First-principles data

r²SCAN with HSE06 band edges run on Ag2PSe3 (P212121), F incorporated on the Se sublattice, 4a site at (0.24, 0.2, 0.79) finished: (-1/+1) level relative to the valence band maximum = 0.87 eV, (-1/+1) level's depth below the conduction band minimum = 1.00 eV
r²SCAN+rVV10 run on amorphous Al0.76Hf0.17Si0.07O1.43N0.12 (remark: a learned potential made the glass) finished: Cahill-Watson-Pohl minimum thermal conductivity at T = 300 K = 1.3 W m⁻¹ K⁻¹, κ_min (Cahill-Pohl, high-T limit) = 1.6 W m⁻¹ K⁻¹, longitudinal sound speed cL = 6.80 km s⁻¹, transverse sound velocity = 3.77 km s⁻¹
r2SCAN run on BaMgZn2Al2 (P-3m1) finished: compression modulus = 50 GPa
PBEsol run on W2CoAl3 (R-3m) finished: volume per atom = 13 A^3/atom
r2SCAN run on La2SiO5 (C2/c) finished: single-axis rms displacement u_rms (La, 0 K) = 0.035 angstrom, single-axis rms displacement u_rms (Si, 0 K) = 0.043 angstrom, single-axis rms displacement u_rms (O, 0 K) = 0.063 angstrom
PBEsol+DMFT run on PdInCl6 (P-1) finished: maximum long-time d-shell magnetic moment in the paramagnetic phase = 0.615 μB, largest instantaneous d-electron local moment = 1.129 μB
PBEsol run on Ir5Pt3Ni2 (Cm), Cm configuration, 52% heteroatomic pairs finished: DOS near EF (about ±0.2 eV) = 1.360 states/eV per atom, spin polarisation in the vicinity of the Fermi level = -8.83 %, highest spin moment of any atom = 0.294 μB
r²SCAN shifted to the HSE06 gap run on Na3LaPu2S6 (C2/m) finished: index of refraction at 589 nm almost perpendicular to the ab-plane = 2.12, refractive index at 589 nm in a direction 5° from the a axis = 2.38, refractive index n along [010] at λ = 589 nm = 2.41
HSE06 with spin–orbit coupling run on Sr2P4O12·6H2O (P-1), electron carriers finished: thermopower at 300 K for a doping level of 1e+18 cm⁻³ = -406 μV/K, thermopower at 300 K for a doping level of 1e+19 cm⁻³ = -215 μV/K, thermopower at 300 K for a doping level of 1e+20 cm⁻³ = -70 μV/K
r2SCAN run on Pd, under uniaxial strain of +1.2% in the [110] direction finished: intrinsic resistivity at 300 K = 10 μΩ-cm; vs expt.: unstrained Pd (fcc, Fm-3m): resistivity = 10.8 μΩ cm (273 K)
r²SCAN+rVV10 run on AgCuHgSnS4 (I-4) finished: formation energy from the elements = -0.3 eV/atom
r2SCAN run on Y2HfCo (Pnma) finished: 4d orbital population per Y atom (occupied states) = 2.2, normalized first moment of the occupied Y 4d projected density of states about EF = -1.52 eV, 5d orbital population per Hf atom (occupied states) = 2.9, normalized first moment of the occupied Hf 5d projected density of states about EF = -1.62 eV, 3d orbital population per Co atom (occupied states) = 7.9, normalized first moment of the occupied Co 3d projected density of states about EF = -1.80 eV
r²SCAN+SOC run on Hf3TiIn (Cmcm) finished: DOS near EF (about ±0.2 eV) = 0.852 states/eV per atom
r²SCAN+rVV10 run on NaBeCl3 (P-1) finished: n-type DOS effective mass = 0.46 m_0, NC (300 K) = 7.9e+18 cm⁻³, energy of the next conduction band above the lowest one = 1.69 eV, hole effective mass mp* = 4.1 m_0, hole DOS effective mass = 8.9 m_0, effective density of states for holes at T = 300 K = 6.7e+20 cm⁻³
PBEsol run on Hf2MnFeRu4 (I4/mmm) finished: DOS near EF (about ±0.2 eV) = 0.697 states/eV per atom, spin polarisation in the vicinity of the Fermi level = 35.42 %, arithmetic mean of the Voigt and Reuss shear moduli = 104.9 GPa, Young's modulus (Voigt–Reuss–Hill average) = 271.2 GPa, elastic stiffness coefficient c11 = 335.2 GPa, elastic stiffness coefficient c12 = 147.4 GPa
SCAN+rVV10 run on RbReF6 (Fm-3m) finished: spin polarisation in the vicinity of the Fermi level = 100 %, highest spin moment of any atom = 1.624 μB
r²SCAN+rVV10 and r²SCAN run on Zr2Se3S3 (Pm) finished: ν of the strongest IR band = 237 cm^-1, intensity of the strongest IR band = 521 km/mol, total infrared intensity = 1604 km/mol, maximum polar LO phonon wavenumber = 530 cm^-1
r2SCAN run on TbNiGa2 (Cmcm) finished: imaginary part of the dielectric constant due to interband transitions at 0.5 eV = 41, imaginary part of the dielectric constant due to interband transitions at 0.75 eV = 30, imaginary part of the dielectric constant due to interband transitions at 1 eV = 22, imaginary part of the dielectric constant due to interband transitions at 1.25 eV = 23, imaginary part of the dielectric constant due to interband transitions at 1.5 eV = 31, imaginary part of the dielectric constant due to interband transitions at 2 eV = 19
r2SCAN run on SnSiC (P-3m1), under uniaxial strain of +3% in the [1-100] direction finished: DOS near EF (about ±0.2 eV) = 0.076 states/eV per atom, strain energy per atom = 9.276 meV atom⁻¹, uniaxial stress (tension positive) = 5.384 GPa
r2SCAN run on Ca3Al2O6 (I4/mmm) finished: minimum surface energy among terminations of the (001) plane = 1.009 J/m^2
r2SCAN run on BaZn2AlSi (Imm2) finished: resistivity × MFP, worst axis = 59.6 ×10⁻¹⁶ Ω m²
r2SCAN run on ScAg2 (I4/mmm), Ag_Sc–Sc_Ag double antisite, charge: 0 finished: antisite pair formation energy (nearby sites) = 2.13 eV
r²SCAN+rVV10 run on PrPd2Sn4 (Pnma) finished: formation energy from the elements = -0.6 eV/atom
MACE-MPA-0+D3(BJ) (machine-learned potential) run on Cd3ZnO4 (P-43m), +1% biaxial (110) strain at constant perpendicular cell length finished: lowest optical phonon frequency at Γ (imaginary shown as negative) = 72.05 cm^-1